Simulation summary

Cd2Ge2AsP3 (space group C2, monoclinic), (201) facet
functional: r2SCAN
remark: on (201), C next to Ge, H to Ge and P
kinetic barrier to dissociation of surface-bound CH4 with the r2SCAN meta-GGA: 1.66 eV
r2SCAN activation energy for CH4 dissociation from the gas phase: 1.526 eV
CH4 dissociation TS energy (r2SCAN): 1.53 eV